* CuSc2CrO6 (C2/m): r2SCAN (remark: another spin order may be lower) total spin moment per formula unit 3.0 μB
* InTeI (Pmn2_1): r2SCAN+rVV10 total spin moment per formula unit 0.00 μB